{"formula": "Hf3SnO8", "sg": "P2", "case": "at T = 600 K", "xc": "r²SCAN", "κ_L along a in a single 100 nm grain [W/(m K)]": 4.5, "κ_L along b in a single 100 nm grain [W/(m K)]": 3.1, "single-grain lattice thermal conductivity κ_l (c axis, 100 nm grain) [W/(m K)]": 4.7}
{"formula": "Ca3Ag3Ga8", "sg": "Immm", "xc": "r²SCAN", "Bader volume averaged over Ca sites [Å³]": 13.9, "Bader volume averaged over Ag sites [Å³]": 21.2, "Bader volume averaged over Ga sites [Å³]": 20.7}
{"formula": "K2RbNbO4", "sg": "I-4", "xc": "MACE-MPA-0 (machine-learned potential)", "VRH shear modulus G [GPa]": 9.68, "VRH-averaged elastic modulus E [GPa]": 26.20, "single-crystal elastic constant C11 [GPa]": 40.76, "single-crystal elastic constant C12 [GPa]": 21.16, "single-crystal elastic constant C13 [GPa]": 25.36, "single-crystal elastic constant C33 [GPa]": 41.91}
{"formula": "NiZnC4N4", "sg": "P4_2/mcm", "xc": "PBEsol", "average volume per atom [Å^3/atom]": 18}
{"formula": "Y4Rh7Ge6", "sg": "Im-3m", "xc": "r²SCAN", "yttrium 4d occupation number per atom": 2.0, "occupied Y 4d band centre relative to E_F [eV]": -3.00, "rhodium 4d occupation number per atom": 8.3, "occupied Rh 4d band centre relative to E_F [eV]": -2.67, "germanium 4s occupation number per atom": 1.3, "occupied Ge 4s band centre relative to E_F [eV]": -9.09}
{"formula": "KTi3Si2O(PO4)6", "sg": "P-31c", "xc": "HSE06", "computed smallest direct band-gap energy E_g,dir [eV]": 0.20}
{"formula": "Ge9Si5", "sg": "Cm", "case": "neutral Si_Ge (site 8 of 9), 42-atom simulation cell", "xc": "HSE06", "computed max. energy gap near E_F [eV]": 1.030, "computed gap between the highest occupied and lowest unoccupied levels [eV]": 1.030}
{"formula": "Sc6Ir2O", "sg": "P2_1/c", "xc": "r²SCAN", "bulk resistivity times mean free path along the axis where the product is largest [×10⁻¹⁶ Ω m²]": 36.9}